Calculated properties

crystal	space group	case	lab value	theory	remark	result
Ta2NiSe4S2	C2/m	-	-	hybrid DFT (HSE06)	-	calculated electronic band gap E_g with SOC included 0.00 eV
Tm5Ir4Ge10	No. 127	-	-	DFT (r2SCAN)	4f levels left out	calculated electronic band gap E_g with SOC included 0.00 eV
Li4Pt2CdZn	No. 115	-	-	DFT (r2SCAN)	-	calculated electronic band gap E_g with SOC included 0.00 eV
Sr2Pt3AuSn4	No. 115	-	-	DFT (r2SCAN)	-	calculated electronic band gap E_g with SOC included 0.00 eV
Ti2PdAu2	No. 63	-	-	DFT (r2SCAN)	-	calculated electronic band gap E_g with SOC included 0.00 eV
LiTa0.125Nb0.875O3	No. 161	random alloy	-	hybrid DFT (HSE06)	-	calculated electronic band gap E_g with SOC included 5.00 eV; calculated E_g (direct) 5.10 eV; calculated band gap bowing parameter 0.54 eV
MnAu6In	No. 12	-	-	DFT (r2SCAN)	-	calculated electronic band gap E_g with SOC included 0.00 eV
InAs	F-43m	-	band gap = 0.36 eV (zinc blende)	dielectric-dependent hybrid r2SCAN	-	calculated band-gap energy with spin-orbit effects included 0.31 eV
TaCo	No. 194	-	-	DFT (r2SCAN)	-	calculated electronic band gap E_g with SOC included 0.00 eV
TiIr2Ga2	No. 59	-	-	DFT (r2SCAN)	-	calculated electronic band gap E_g with SOC included 0.00 eV
NiBi3	Im-3	-	NiBi3 (orthorhombic, Pnma): band gap = 0 eV (a metal, no gap)	r2SCAN+rVV10	-	calculated electronic band gap E_g with SOC included 0.00 eV
LiAcPt2In	No. 119	-	-	DFT (r2SCAN)	-	calculated electronic band gap E_g with SOC included 0.00 eV
Sb1.5Nb0.5O5	No. 15	random alloy	-	hybrid DFT (HSE06)	-	calculated electronic band gap E_g with SOC included 2.99 eV
Ba3V0.5Nb1.5O8	No. 166	random alloy	-	hybrid DFT (HSE06)	-	calculated electronic band gap E_g with SOC included 5.63 eV
SrPt4Si4	No. 97	-	-	DFT (r2SCAN)	-	calculated electronic band gap E_g with SOC included 0.00 eV
Zr3Co8Au	P3m1	-	-	DFT (r2SCAN)	-	calculated electronic band gap E_g with SOC included 0.00 eV
AgAl0.35In0.65Te2	No. 122	random alloy	-	hybrid DFT (HSE06)	-	calculated electronic band gap E_g with SOC included 1.14 eV; calculated band gap bowing parameter 0.30 eV
Mg2Ir5SnSi2	No. 127	-	-	DFT (r2SCAN)	-	calculated electronic band gap E_g with SOC included 0.00 eV
Ca0.25Sr0.75Ta2O6	No. 62	random alloy	-	hybrid DFT (HSE06)	-	calculated electronic band gap E_g with SOC included 4.91 eV; calculated band gap bowing parameter -0.01 eV
SrW2Si2C	P4/mmm	-	-	DFT (r2SCAN)	-	calculated electronic band gap E_g with SOC included 0.00 eV
Au5Zn4Ge	No. 123	-	-	DFT (r2SCAN)	-	calculated electronic band gap E_g with SOC included 0.00 eV
Sr3Ir2In3	C2/m	-	-	DFT (r2SCAN)	-	calculated electronic band gap E_g with SOC included 0.00 eV
Ba2MgIn2Bi4	C2/m	-	-	hybrid DFT (HSE06)	-	calculated electronic band gap E_g with SOC included 0.00 eV
Ba8Sr6Pt	No. 148	-	-	DFT (r2SCAN)	-	calculated electronic band gap E_g with SOC included 0.00 eV